Computed values

Calculations on Rb2MgNiF6 (space group P4/mmm, #123) with r2SCAN+U shifted to the HSE06 gap yield a threshold energy for direct absorption of 1 per micrometer of 6.63 eV, a calculated onset–gap separation (E_onset − E_gap) of 0.11 eV, a threshold energy for direct absorption of 10 per micrometer of 6.91 eV, an α_dir(589 nm) of 0.00 per μm and an ideal PCE at 0.5 μm absorber thickness (direct transitions only) of 0.0 %.
Calculations on Ag2MgSnS4 (space group P-42m, #111) with r2SCAN yield a Kurtz–Perry effective second-harmonic generation coefficient dKP of 4.14 pm/V, a d_max for E(2ω) ∥ E(ω) of 5.65 pm/V and a nonlinear optical Miller delta δM of 0.034 pm/V.